orthorhombic LaPtO3 in Pbcm was studied in r2SCAN meta-GGA, where its arithmetic mean of the phonon frequencies equals 296 cm⁻¹, its first-moment Debye temperature equals 568 K, its width of the largest phonon bandgap equals 61 cm⁻¹, its vibrational zero-point energy equals 55.0 meV per atom and its specific heat cv at 298 K equals 0.267 J g⁻¹ K⁻¹.

H-type lanthanum disilicate was studied in r2SCAN meta-GGA, where its average La vibrational frequency ωav equals 130 cm⁻¹, its average Si vibrational frequency ωav equals 590 cm⁻¹ and its average O vibrational frequency ωav equals 469 cm⁻¹.